Computed values

Calculations on Ta2Si deposited on Si(001), with segregated W with r2SCAN with HSE06 band edges (remark: this method failed its lab check) yield an n-type Schottky barrier height of 0.41 eV and a p-type Schottky barrier height of 0.71 eV.
Calculations on N on Ge's site in Sr3GeO in Pnma (in the growth that favours it most) with r2SCAN+rVV10 with HSE06 band edges yield an energy of formation for net charge +1 with the electron chemical potential at the VBM of 1.64 eV, an energy of formation for net charge 0 with the electron chemical potential at the VBM of 2.00 eV and an energy of formation for net charge -1 with the electron chemical potential at the VBM of 2.76 eV.
With r2SCAN+rVV10, we obtain for CsAgZnCl5 in C2/c, monoclinic a splitting between the top valence band and the next same-spin band of 0.41 eV.
With r2SCAN+SOC, we obtain for valence-band holes in scheelite-type barium molybdate in I41/a, tetragonal a peak relaxation-time-normalized power factor at 300 K of 20 ×10¹⁰ W/(m K² s), a peak relaxation-time-normalized power factor at 600 K of 23 ×10¹⁰ W/(m K² s) and a peak relaxation-time-normalized power factor at 900 K of 22 ×10¹⁰ W/(m K² s).
Calculations on L12 PaIr3 with r2SCAN (remark: metallic, and in good metals electrons carry most of the heat) yield a bulk/shear modulus ratio of 1.99, a longitudinal sound velocity of 4.80 km/s, a transverse sound velocity of 2.63 km/s, a Debye-averaged speed of sound of 2.93 km/s, a Debye temperature T_D of 341 K and a minimum phonon thermal conductivity of 0.85 W/m·K.
With r2SCAN, we obtain for ordered In0.4Al0.6As0.6P0.4 in R3m, rhombohedral (under biaxial strain of +0.5% in the (0001) plane) (remark: without LO-TO splitting) an ω_max(Γ) of 448 cm⁻¹.
Calculations on Co on In's site in InAl3Sb4 in P-43m (in the growth that favours it most) with r2SCAN+rVV10 with HSE06 band edges yield a formation energy (E_F = E_g/2) of 1.61 eV.
With r2SCAN+rVV10, we obtain for Cs2KInAs2 in Ibam, orthorhombic an energy above hull (E_hull) of 0.0 meV/atom, a cohesive energy of 2.53 eV per atom and a mass per unit volume of 4.40 g cm⁻³.
With BEEF-vdW, we obtain for HgZn5S6 in P3m1, trigonal a calculated maximum bandgap in the neighbourhood of the Fermi energy of 1.080 eV and a calculated energy separation between the highest filled and lowest empty states of 1.080 eV.
With r2SCAN and r2SCAN+rVV10, we obtain for Ag2CdSiTeSe3 in Cm, monoclinic a largest ω_LO among the polar modes of 420 cm⁻¹.
Calculations on Ba2Ga5Sn3 in P-4m2 with r2SCAN yield a DOS at the Fermi level of 0.30 per eV per atom.
Calculations on AgPdV2S4 in P-3m1, trigonal with r2SCAN yield a bulk modulus K of 80 GPa.
Calculations on Rb2MoSe4 in Pnma with r2SCAN+SOC yield a valence-band spin splitting Δ_v of 0.00 meV, a valence-band spin-splitting coefficient α of 0.00 eV Å, a magnitude of the conduction-band spin splitting of 0.00 meV and a conduction-band spin-splitting constant α of 0.00 eV Å.
With r2SCAN, we obtain for HfVGa in Imma, orthorhombic a stiffness coefficient c11 of 177 GPa, a stiffness coefficient c12 of 64.4 GPa, a stiffness coefficient c13 of 91.0 GPa, a stiffness coefficient c22 of 241 GPa, a stiffness coefficient c23 of 83.1 GPa and a stiffness coefficient c33 of 220 GPa.
Calculations on BaAg2SiSe2Te2(100) in C2, monoclinic (14.7 Å thick film) with PBEsol (remark: doubtful: the cells may differ in a second way, such as a distortion that only some of them made, so their differences needn't come from the stated change) yield a surface electron affinity (EA) of 4.1 eV.
Calculations on Ba4SiCl4(010) in C2/m, monoclinic (9.3 Å thick film) with r2SCAN yield a surface ionisation energy of 2.3 eV.
With HSE06, we obtain for monoclinic sulfur hexafluoride a calculated E_g^dir of 9.24 eV and a calculated energy gap including spin-orbit interaction of 9.20 eV.
With r2SCAN, we obtain for LaRhAuSn2 in P4/nmm, tetragonal an occupation n_5d per La atom of 2.1, an occupied La 5d band centre relative to E_F of -2.21 eV, an occupation n_4f per La atom of 0.2, an occupied La 4f band centre relative to E_F of -1.56 eV, an occupation n_4d per Rh atom of 8.5 and an occupied Rh 4d band centre relative to E_F of -2.38 eV.
With PBEsol, we obtain for ordered Sn0.5Ge0.5O2 in I41md, tetragonal an average volume per atom of 11 Å3/atom.
With r2SCAN, we obtain for ErMgNi in P-62m, hexagonal a mass per unit volume of 7.16 g cm⁻³, an energy relative to the most stable decomposition products of 49 meV/atom and an electronic density of states at the Fermi level N(E_F) of 0.81 per eV per atom.
With HSE06+SOC, we obtain for electron transport in Mg2P2Se6 in R-3, rhombohedral a thermopower S with 1e+18 carriers/cm³ at 900 K of -708 uV/K, a thermopower S with 1e+19 carriers/cm³ at 900 K of -510 uV/K, a thermopower S with 1e+20 carriers/cm³ at 900 K of -313 uV/K and a thermopower S with 1e+21 carriers/cm³ at 900 K of -136 uV/K.
Calculations on Hf2TaNi in P4/mmm, tetragonal with r2SCAN yield an absolute value of the nuclear quadrupole coupling constant of tantalum of 139 MHz, a position of the highest-frequency peak in the tantalum NQR spectrum of 29.8 MHz, a V_zz(Ni) of -2.04 ×10²¹ V/m², a nickel electric field gradient (EFG) asymmetry parameter of 0.00, an absolute value of the nuclear quadrupole coupling constant of nickel of 7.98 MHz and a position of the highest-frequency peak in the nickel NQR spectrum of 3.99 MHz.
Calculations on Fe6NiGaN2 in Fm-3m, cubic with r2SCAN yield a mass per unit volume of 7.55 g cm⁻³.
Calculations on Pd3Ni3Ag2AuSn6 in R3, rhombohedral (+2% biaxial strain parallel to (10-10), zero out-of-plane strain) with PBEsol yield a D(E) averaged from about 0.4 eV below to about 0.4 eV above E_F of 0.376 states/eV per atom, an energy relative to the unstrained structure of 11.78 meV/atom and a direction-averaged in-plane stress σ_ip (positive for tension) of 5.002 GPa.
With PBEsol, we obtain for ordered InAs0.2Sb0.8 in R3m, rhombohedral (under biaxial strain of +3% in the (0001) plane) an average volume per atom of 35 Å3/atom.
Calculations on cubic BN(110)/rock-salt CdO(100) with r2SCAN+rVV10 with HSE06 band edges yield a valence-band edge of BN above that of CdO of 0.10 eV and a conduction-band edge of BN above that of CdO of 5.02 eV.
Calculations on Ba2GdO4 in I4/mmm, tetragonal with r2SCAN yield an optical absorption per unit volume of a small spherical particle in water between 400 and 700 nm of 10 μm²/μm³ and an optical absorption per unit volume of a small spherical particle in water between 700 and 1350 nm of 20 μm²/μm³.
Calculations on LaCuPb in P63mc, hexagonal with PET-OMAD-S (machine-learned potential) (remark: without LO-TO splitting) yield an ω_max(Γ) of 141 cm⁻¹.
Calculations on electron transport in AuAsS in Pca21, orthorhombic with HSE06+SOC yield a thermopower S with 1e+18 carriers/cm³ at 900 K of -347 uV/K, a thermopower S with 1e+19 carriers/cm³ at 900 K of -411 uV/K, a thermopower S with 1e+20 carriers/cm³ at 900 K of -233 uV/K and a thermopower S with 1e+21 carriers/cm³ at 900 K of -98 uV/K.
In experiments on LaC2 (I4/mmm), the formation enthalpy is -17 kcal/mol, or -0.246 eV/atom (298 K). With rev-vdW-DF2, we obtain for tetragonal LaC2 in I4/mmm a ΔE_f of -0.2 eV per atom.
Calculations on Mg5Au3In in P63/mcm, hexagonal with r2SCAN yield an occupation n_5d per Au atom of 9.8, an occupied Au 5d band centre relative to E_F of -5.16 eV, an occupation n_5s per In atom of 1.4, an occupied In 5s band centre relative to E_F of -5.97 eV, an occupation n_5p per In atom of 3.0 and an occupied In 5p band centre relative to E_F of -3.65 eV.
Calculations on Zn9Ga2Al in P4/mmm, tetragonal with r2SCAN yield a worst-axis ρ_0λ of 7.55 ×10⁻¹⁶ Ω m².